Crystal	Space group	System	Functional	Remark	Formation energy at the VBM for charge state +3 [eV]	Formation energy at the VBM for charge state +2 [eV]	Formation energy at the VBM for charge state +1 [eV]
InGa₃N₄	P3m1	Gaᵢ, in equilibrium with the host's decomposition products	r2SCAN with HSE06 band edges	further charges may be stable	1.90	3.72	5.14